DFT results

- ScHfO [P4/nmm, no. 129]: SevenNet-0 (machine-learned potential) second-order elastic constant C44 46.96 GPa, Poisson's ratio from the Hill-averaged bulk and shear moduli 0.403, longitudinal sound speed in the polycrystalline material 4.850 km/s, S-wave velocity of the polycrystalline material 1.953 km/s, Debye temperature derived from elastic moduli 265.2 K
- GaAl4P2As3 [R3m, no. 160]: PET-OMat-S (machine-learned potential) second-order elastic constant C44 37.46 GPa, Poisson's ratio from the Hill-averaged bulk and shear moduli 0.252, empirically predicted hardness H_V 6.396 GPa, longitudinal sound speed in the polycrystalline material 6.099 km/s, S-wave velocity of the polycrystalline material 3.513 km/s, Debye temperature derived from elastic moduli 411.6 K
- Ti4MoIr3 [I4/mmm, no. 139]: PET-OMat-S (machine-learned potential) second-order elastic constant C44 90.04 GPa, Poisson's ratio from the Hill-averaged bulk and shear moduli 0.322, longitudinal sound speed in the polycrystalline material 5.221 km/s, S-wave velocity of the polycrystalline material 2.678 km/s, Debye temperature derived from elastic moduli 360.9 K
- TiNiCu2 [P4/nmm, no. 129]: PET-OMat-S (machine-learned potential) second-order elastic constant C44 70.44 GPa, Poisson's ratio from the Hill-averaged bulk and shear moduli 0.348
- Ga2BAs2Sb [P3m1, no. 156]: DFT (PBEsol) second-order elastic constant C44 36.07 GPa, Poisson's ratio from the Hill-averaged bulk and shear moduli 0.262, empirically predicted hardness H_V 6.452 GPa, longitudinal sound speed in the polycrystalline material 4.919 km/s, S-wave velocity of the polycrystalline material 2.794 km/s, Debye temperature derived from elastic moduli 333.5 K
- KNaBeGeF6 [R3, no. 146]: PET-MAD-S 1.6+D3(BJ) (machine-learned potential) second-order elastic constant C44 13.79 GPa, Poisson's ratio from the Hill-averaged bulk and shear moduli 0.332, longitudinal sound speed in the polycrystalline material 3.618 km/s, S-wave velocity of the polycrystalline material 1.814 km/s, Debye temperature derived from elastic moduli 241.6 K
- Hg7S2Se3Te2 [R3m, no. 160]: Stillinger-Weber (force field) second-order elastic constant C44 16.47 GPa, Poisson's ratio from the Hill-averaged bulk and shear moduli 0.349, longitudinal sound speed in the polycrystalline material 3.009 km/s, S-wave velocity of the polycrystalline material 1.449 km/s, Debye temperature derived from elastic moduli 158.5 K
- CoRu3Sn8 [P422, no. 89]: MACE-MPA-0 (machine-learned potential) second-order elastic constant C44 35.56 GPa, Poisson's ratio from the Hill-averaged bulk and shear moduli 0.310, longitudinal sound speed in the polycrystalline material 4.453 km/s, S-wave velocity of the polycrystalline material 2.335 km/s, Debye temperature derived from elastic moduli 288.6 K
- Y4Zn2MgAl [P4/mmm, no. 123], 1 + 1 superlattice: PET-OMAD-S (machine-learned potential) second-order elastic constant C44 49.26 GPa, Poisson's ratio from the Hill-averaged bulk and shear moduli 0.268, longitudinal sound speed in the polycrystalline material 4.391 km/s, S-wave velocity of the polycrystalline material 2.474 km/s, Debye temperature derived from elastic moduli 287.4 K